First-principles data

At the r2SCAN level, GdNi2As2 [I4/mmm] shows a permittivity at 633 nm (ε1) of -0.97 and a permittivity at 633 nm (ε2) of 15.
At the r2SCAN with HSE06 band edges level, In_Sc in ScInS2 [R-3m] (in the growth that favours it most) shows a formation energy with Fermi level at valence band top (charge 0) of 0.50 eV.
According to TPSS, Cd4SnSe5 [R-3m] (remark: doubtful: it includes the strain energy of another functional's geometry) has a formation energy of -0.52 eV/atom.
At the PBEsol level, Co_Ge in orthorhombic magnesium germanium nitride [Pna21] (12.5% Co) shows a net spin moment of the cell of 3 μB and a largest spin moment on one atom of 1.840 μB.